Calculated properties

monoclinic hafnium(IV) oxide [#14], Hf-site Ca complexed with O-site C / hybrid DFT (HSE06) (remark: shallow levels aren't counted) / q<sub>min</sub> (most negative stable charge): -4 e
senarmontite (antimony sesquioxide) / r2SCAN+rVV10 / hull distance: 0.0 meV atom⁻¹ / crystal binding energy relative to isolated atoms: 4.27 eV/atom / D<sub>calc</sub>: 5.67 g/cm3 / ΔH<sub>f</sub> (incl. SOC): -1.431 eV/atom; vs experiment: density = 5.5 g/cm³ (senarmontite, specific gravity of mineral), formation enthalpy = -1.493 eV/atom (senarmontite, 298 K); Sb2O3 (phase not stated): cohesive energy = 4.14 eV per atom (heats of formation)
Ga<sub>5</sub>PAs<sub>4</sub> [#82] / DFT (PBEsol) (remark: without LO-TO splitting) / highest-frequency Γ mode without LO–TO splitting: 349 cm^-1
Sc<sub>3</sub>Pb [#221] / DFT (PBEsol) / lowest q = 0 optical phonon frequency ν<sub>opt</sub> (minus sign if imaginary): 127.3 cm^-1
CuAu(101) on N-ended MoN(11−20) (δ-MoN structure) / r2SCAN+rVV10 / interface separation energy: 1.54 J/m^2 / work of adhesion W<sub>ad</sub> (at most 2γ_metal): 1.54 J/m^2 / wetting angle θ: 84 ° / metal–substrate distance: 1.33 angstrom
ZrRh<sub>6</sub>Zn<sub>5</sub> [#65] / DFT (r2SCAN) / Zr 4d PDOS at E<sub>F</sub> (states/eV/Zr atom): 0.20 / Rh 4d PDOS at E<sub>F</sub> (states/eV/Rh atom): 0.50 / Zn 3d PDOS at E<sub>F</sub> (states/eV/Zn atom): 0.013
Pb<sub>4</sub>ZnS<sub>5</sub> [#119] / SevenNet-0 (machine-learned potential) / lowest q = 0 optical phonon frequency ν<sub>opt</sub> (minus sign if imaginary): -27.30 cm^-1
Sc12Co6Sb [Im-3] / DFT (r2SCAN) / n(Sc 3d) per atom summed over filled states: 1.9 / occupied Sc 3d band center relative to the Fermi level: -1.58 eV / n(Co 3d) per atom summed over filled states: 8.0 / occupied Co 3d band center relative to the Fermi level: -1.96 eV / n(Sb 5s) per atom summed over filled states: 1.6 / occupied Sb 5s band center relative to the Fermi level: -10.23 eV
SrRhSi [#129] / r2SCAN+rVV10 / n(Rh 4d) per atom summed over filled states: 8.5 / occupied Rh 4d band center relative to the Fermi level: -3.29 eV / n(Si 3p) per atom summed over filled states: 3.1 / occupied Si 3p band center relative to the Fermi level: -3.12 eV
RhPd<sub>7</sub> [#225] / MACE-MPA-0 (machine-learned potential) / longitudinal sound speed in the polycrystalline material: 4.446 km/s / S-wave velocity of the polycrystalline material: 2.199 km/s / Θ<sub>D</sub> (elastic): 296.1 K
Lu<sub>2</sub>Te<sub>3</sub> (lutetium sesquitelluride) [#70] / r2SCAN+rVV10 / B/G: 1.43 / longitudinal elastic wave velocity (v<sub>l</sub>): 3.16 km/s / transverse wave speed c<sub>T</sub>: 1.90 km/s / Debye sound velocity v<sub>D</sub>: 2.10 km/s / Debye temperature T<sub>D</sub>: 196 K / minimum lattice thermal conductivity: 0.38 W m⁻¹ K⁻¹
Ca5In [P4/mmm] / DFT (r2SCAN) / average volume per atom: 38.1 Å³ per atom
FeB-type ZrGe(110)/orthorhombic CdP<sub>2</sub>(100) interface / r2SCAN+rVV10 (remark: this method failed a lab check: work of separation) / work of separation per unit area: 1.23 J/m^2
Ti<sub>4</sub>Mo [#87] / DFT (r2SCAN) / stiffness matrix element C<sub>16</sub>: 9.8 GPa
Sc2TiN2 [Immm] / r2SCAN+rVV10 / heat of formation: -1.72 eV/atom
Pt3Cd [Cmmm], (021) surface, ending in Pt3Cd over Pt3Cd / DFT (r2SCAN) / WF: 5.02 eV
ScTaO<sub>4</sub> (scandium orthotantalate) [#65], -1% uniaxial strain parallel to [010] / rSCAN / strain energy: 1.339 meV atom⁻¹ / applied uniaxial stress (σ > 0 for tension): -3.187 GPa
SrCuScSe<sub>3</sub> [#11], Sr-site Pr / r2SCAN with HSE06 band edges (remark: 4f levels left out) / (+/0) level relative to the valence band maximum: 1.27 eV / (+/0) level's depth below the conduction band minimum: 0.03 eV
Hf6PtSb2 [P-62m] / DFT (r2SCAN) / Re ε<sub>r</sub> at 633 nm wavelength: -1.7 / ε<sub>2</sub> at 633 nm: 24
Sr<sub>3</sub>Mg<sub>2</sub>In<sub>7</sub> [#166] / DFT (r2SCAN) / reflectance at a wavelength of 450 nm: 68 % / reflectance at a wavelength of 550 nm: 64 % / reflectance at a wavelength of 633 nm: 65 % / reflectance at a wavelength of 650 nm: 66 %
SrNb<sub>8</sub>O<sub>14</sub> [#55] / r2SCAN with spin–orbit coupling (remark: The undoped crystal's own electrons and holes change the coefficient by 10 μV/K or more up to 10¹⁸ per cm³ at 300 K, up to 10²⁰ at 600 K and up to 10²¹ at 900 K, and the second set's often at heavier doping and lower temperature too. Those values, of which some even have their sign reversed, hang on the gap, and on giving electrons and holes the same relaxation time. r2SCAN usually makes a gap too narrow. HSE06 gives these bands a gap of 0.92 eV) / intrinsic Seebeck coefficient at 300 K: -349 uV/K / intrinsic Seebeck coefficient at 600 K: -263 uV/K / intrinsic Seebeck coefficient at 900 K: -216 uV/K
MgNiAu<sub>2</sub> [#123] / DFT (r2SCAN) / bulk elastic modulus: 137 GPa
trippkeite (copper(II) metaarsenite) / DFT (r2SCAN) / G<sub>iso</sub>: 16.9 GPa / aggregate Young's modulus: 43.7 GPa / Poisson's ratio (polycrystalline average): 0.291 / elastic tensor component C<sub>11</sub>: 34.3 GPa / elastic tensor component C<sub>12</sub>: 27.2 GPa / elastic tensor component C<sub>13</sub>: 17.8 GPa
ScZr<sub>5</sub>N<sub>6</sub> [#12] / DFT (r2SCAN) / stiffness matrix element C<sub>44</sub>: 186 GPa / stiffness matrix element C<sub>55</sub>: 184 GPa / stiffness matrix element C<sub>66</sub>: 161 GPa / stiffness matrix element C<sub>15</sub>: -32.9 GPa / stiffness matrix element C<sub>25</sub>: 36.1 GPa / stiffness matrix element C<sub>35</sub>: -2.6 GPa
Pd(111)/ZrO<sub>2</sub>(100) (polar orthorhombic hafnia type) interface / r2SCAN+rVV10 (remark: this method failed a lab check: a work of adhesion's change between two substrates) / interface separation energy: 1.34 J/m^2 / work of adhesion W<sub>ad</sub> (at most 2γ_metal): 1.34 J/m^2 / wetting angle θ: 107 °
Tl<sub>5</sub>GaF<sub>8</sub> [#216] / hybrid DFT (HSE06) / calculated E<sub>g</sub> (direct): 4.76 eV / calculated energy gap including spin-orbit interaction: 4.51 eV / calculated minimum vertical band gap in the presence of SOC: 4.61 eV
Ag<sub>2</sub>Zn<sub>3</sub> [#166] / DFT (r2SCAN) / DOS at the Fermi level: 0.26 per eV per atom
BiGaZrO5 [C2/c] / r2SCAN shifted to the HSE06 gap with spin–orbit coupling / static refractive index n(0): 2.24 / electronic dielectric constant: 5.01 / index of refraction n for 589 nm light: 2.35 / Δn(λ → ∞): 0.117 / refractive-index anisotropy at 589 nm: 0.130 / Abbe number V<sub>d</sub>: 13
Cd3MgSSe3 [P3m1] / DFT (r2SCAN) / elastic tensor component C<sub>13</sub>: 38.48 GPa / elastic tensor component C<sub>33</sub>: 85.60 GPa / elastic tensor component C<sub>44</sub>: 13.76 GPa / Poisson's ratio (Voigt–Reuss–Hill average): 0.364 / longitudinal sound speed in the polycrystalline material: 3.940 km/s / S-wave velocity of the polycrystalline material: 1.823 km/s
FeCo<sub>3</sub>Pt<sub>4</sub>Ni<sub>6</sub> [#6] / MACE-MPA-0 (machine-learned potential) / heat of formation: 0.01 eV/atom
Ba<sub>3</sub>AlO<sub>4</sub>F [#62] / DFT (r2SCAN) / electron Fröhlich parameter α<sub>e</sub>: 3.81 / stabilisation energy of the electron polaron: 187 meV / electron effective mass including polaronic renormalisation: 2.1 m_e / Fröhlich coupling constant α for holes: 8.69 / effective longitudinal optical phonon frequency: 46 meV
rutile tin(IV) oxide, Sn-site Au, in the growth regime where the defect forms most readily / r2SCAN with HSE06 band edges (remark: further charges may be stable) / defect formation energy at mid-gap: 2.73 eV